DFT results

Compound & Symmetry & Method & Result \\
\hline
monoclinic Ga$_{3}$AlP$_{2}$As$_{2}$ & Cm & PBE & unit cell volume 356.0 Å³; number of formula units Z 2; volume per atom 22.25 Å³ \\
hexagonal TiPtSi & P6$_{3}$mc & AM05 & unit cell volume 89.43 Å³; number of atoms in the cell 6 \\
orthorhombic TlCuO & Pmmm & PBE & unit cell volume 58.92 Å³; number of atoms in the cell 3; volume per atom 19.64 Å³ \\
triclinic C$_{13}$H$_{12}$N$_{2}$O$_{2}$ & P-1 & r2SCAN+D4 & unit cell volume 541.5 Å³; number of atoms in the cell 58 \\
monoclinic Tl$_{6}$HgMoP$_{8}$O$_{16}$F$_{16}$ & C2/m & r2SCAN+rVV10 & unit cell volume (96 atoms) 1559 Å³; volume per atom 16.24 Å³ \\
orthorhombic BaCaGeBi & Pmmm & r2SCAN & unit cell volume 126.8 Å³; number of formula units Z 1 \\
tetragonal Mg$_{2}$SeS & P4/mmm & MACE-MPA-0+D3(BJ) (machine-learned potential) & unit cell volume 73.92 Å³; number of formula units Z 1; volume per atom 18.48 Å³ \\
HfZrTiSe6 & Cm & r2SCAN+D3(BJ) & unit cell volume 434.9 Å³; number of formula units Z 2 \\
orthorhombic Sn$_{3}$MgO$_{4}$ & Amm2 & PBE+D3(BJ) & unit cell volume 277.2 Å³; number of formula units Z 2 \\
trigonal InGaSb$_{2}$ & P3m1 & MACE-MPA-0 (machine-learned potential) & unit cell volume (4 atoms) 131.6 Å³; volume per atom 32.91 Å³ \\
tetragonal La$_{2}$Sc$_{2}$CBi$_{2}$ & I4/mmm & r2SCAN+rVV10 & unit cell volume 356.9 Å³; number of formula units Z 2 \\
hexagonal Y$_{3}$TiBi$_{5}$ & P6$_{3}$/mcm & r2SCAN+rVV10 & unit cell volume (18 atoms) 486.5 Å³; volume per atom 27.03 Å³ \\